| Crystal | Symmetry | Functional | Result |
|---|---|---|---|
| magnesium beryllium phosphide Mg$_2$BeP$_2$ | #115 | LAK | cell volume (5 atoms) 91.30 Å³ |
| ordered Nb$_2$Se$_{1.5}$S$_{1.5}$ | #6 | HSE06 | unit cell volume 190.3 Å³; number of atoms in the cell 10 |
| La$_5$Se$_2$S$_5$ | #12 | PBEsol | unit cell volume (24 atoms) 640.3 Å³ |
| Ga$_4$PAs$_2$Sb | #38 | rev-vdW-DF2 | cell volume 385.5 Å³; number of formula units Z 2; volume per atom 24.09 Å³ |
| nickel gallium carbide Ni$_{12}$Ga$_4$C$_3$ | #229 | r2SCAN | unit-cell volume (38 atoms) 403.9 Å³ |
| TaZr4Zn3 | P4/mmm | r2SCAN-L | unit cell volume (8 atoms) 152.6 Å³ |
| intermetallic NiAg | #221 | PBEsol | unit-cell volume (2 atoms) 26.93 Å³ |
| ordered RhAsSe$_{0.25}$S$_{0.75}$ | #146 | r2SCAN | cell volume V (hexagonal axes, 36 atoms) 600.9 Å³ |
| samarium iridium germanide SmIr$_2$Ge$_2$ | #139 | PBEsol | unit-cell volume (10 atoms) 178.2 Å³; volume per atom 17.82 Å³ |
| NbMo6 | Fmmm | r2SCAN | unit-cell volume (28 atoms) 446.0 Å³ |
| intermetallic Sc$_3$Zr$_3$VBi$_2$ | #189 | HSE12 | volume of the unit cell (9 atoms) 203.4 Å³ |
| body-centered cubic Ba | - | PET-OMAD-S (machine-learned potential) | unit cell volume (2 atoms) 116.8 Å³ |
| 33R-SiC | - | PET-OMat-S (machine-learned potential) | cell volume (hexagonal axes, 66 atoms) 692.1 Å³ |
| vanadium tin oxide V$_3$SnO$_8$ | #3 | r2SCAN | unit cell volume 123.5 Å³; number of formula units Z 1 |
| CuAu-ordered CuAlS$_2$ | - | MS0 | volume of the unit cell (Z = 1) 73.23 Å³; volume per atom 18.31 Å³ |
| rock-salt SrO | Fm-3m | SCAN+rVV10 | volume of the conventional unit cell (8 atoms) 136.5 Å³ |
| intermetallic La$_2$NiPt$_3$Zn$_4$ | #115 | r2SCAN | volume of the conventional unit cell (10 atoms) 187.4 Å³ |
| TaNb$_2$CN$_2$ | #38 | PET-OMat-S (machine-learned potential) | cell volume V (Z = 2) 135.0 Å³ |
| NiSeO3 | Pnma | r2SCAN+U+rVV10 | cell volume (Z = 4) 217.4 Å³ |
| bcc Ag | - | LDA | unit cell volume 32.28 Å³; number of atoms in the cell 2 |
| Cu2Ga2Sn | P-3m1 | PET-OMat-S (machine-learned potential) | unit cell volume (Z = 1) 90.99 Å³ |
| HfFeRu4Ge2 | I4_1/amd | r2SCAN+rVV10 | cell volume 447.4 Å³; number of formula units Z 4; volume per atom 13.98 Å³ |
| BNH2 | Cmc21 | r2SCAN+D4 | unit cell volume (Z = 4) 97.60 Å³; volume per atom 6.100 Å³ |
| RbNaAu6S4 | Cm | PBE | volume of the unit cell (24 atoms) 658.5 Å³; volume per atom 27.44 Å³ |